Simulation summary

When Sn3ZnCa2 (No. 194) is calculated with r2SCAN meta-GGA, the density of states at the Fermi energy including spin-orbit interaction is 0.10 per eV per atom.
We ran HSE06 + spin-orbit coupling on BiLa3O4Se3 (No. 38) and found that its 900 K intrinsic carrier concentration is 1.5e+15 cm⁻³.
When InMg4Sc3 (No. 71) is calculated with r2SCAN meta-GGA, the nearest-neighbour spacing d(Mg–Mg) is 3.01 Å, the first-neighbor distance r(Sc–In) is 3.08 Å and the first-neighbor distance r(Sc–Mg) is 3.18 Å.
We ran r2SCAN meta-GGA on Hf4RhGa (P4/mmm) and found that its bulk resistivity at room temperature is 24.5 uOhm cm.
When RhMnMoGe (No. 216) is calculated with r2SCAN meta-GGA, the calculated VBM–CBM gap is 0.00 eV.
When Mn2Pd9Zn (P4/mmm) is calculated with r2SCAN meta-GGA, the Mn 3d contribution to N(E_F) in states per eV per Mn atom is 0.22, the Pd 4d contribution to N(E_F) in states per eV per Pd atom is 0.94 and the Zn 3d contribution to N(E_F) in states per eV per Zn atom is 0.012.
We ran r²SCAN+rVV10 on BiYTe3 (No. 11) (temp. 600 K) and found that its phonon thermal conductivity in the a direction inside one 100 nm grain is 0.40 W/m·K, its lattice thermal conductivity κ_L of an individual 100 nm crystallite along the b axis is 0.83 W/m·K and its κ_L ∥ c (within one 100 nm grain) is 0.42 W/m·K.
When IrCuBaO5 (No. 2) is calculated with r2SCAN meta-GGA, the elastic stiffness constant C24 is 19.5 GPa, the elastic stiffness constant C25 is 4.9 GPa, the elastic stiffness constant C26 is -22.3 GPa, the elastic stiffness constant C34 is -39.2 GPa, the elastic stiffness constant C35 is -0.4 GPa and the elastic stiffness constant C36 is -2.3 GPa.
When C12H12Cl2N2Zn (P21/m) is calculated with r²SCAN+rVV10, the electron effective mass m_e* along the b direction is 4.6 m_e and the effective mass m_n* for electrons 2° away from the c axis is 36 m_e.
We ran r2SCAN meta-GGA on Sc4PTe3 (No. 65) and found that its average Sc Bader charge is 1.57 e, its average P Bader charge is -2.14 e and its average Te Bader charge is -1.38 e.
We ran r2SCAN meta-GGA on Cu11As3 (Amm2) and found that its ρλ along the worst axis is 38.0 ×10⁻¹⁶ Ω m².
When Al(OH)3 (P212121) is calculated with r2SCAN meta-GGA, the first-neighbor distance r(O–H) is 0.97 Å and the first-neighbor distance r(Al–O) is 1.89 Å.
When HfMnBr6 (No. 163) is calculated with r²SCAN+U+rVV10 (remark: without LO-TO splitting), the highest-frequency Γ mode without LO–TO splitting is 239 cm⁻¹.
When Ag7S2F2 (C2/m) is calculated with r2SCAN meta-GGA, the Ag 4d contribution to N(E_F) in states per eV per Ag atom is 0.028, the S 3p contribution to N(E_F) in states per eV per S atom is 0.20 and the F 2p contribution to N(E_F) in states per eV per F atom is 0.009.
We ran Eliashberg theory (on r²SCAN's linear response, with PBEsol's spin-orbit correction) on ThYN2 (No. 123) and found that its r2SCAN electronic specific heat coefficient γ, including any spin-orbit correction is 3.31 mJ/(mol K²), its anisotropic Migdal–Eliashberg critical temperature T_c (r²SCAN, SOC-corrected where applicable) is 0.3 K, its total EPC strength is 0.36, its superconducting transition temperature from isotropic Eliashberg theory is 0.2 K, its intrinsic London penetration depth from r²SCAN, with any correction for spin-orbit coupling is 42 nm and its r2SCAN superconducting coherence length in the clean limit, including any spin-orbit correction is 3525 nm.
When Mn3YBa2O8 (No. 123) is calculated with r²SCAN+U, the elastic stiffness constant C11 is 268 GPa, the elastic stiffness constant C12 is 143 GPa, the elastic stiffness constant C13 is 70.2 GPa, the elastic stiffness constant C33 is 211 GPa, the elastic stiffness constant C44 is 70.3 GPa and the elastic stiffness constant C66 is 130 GPa.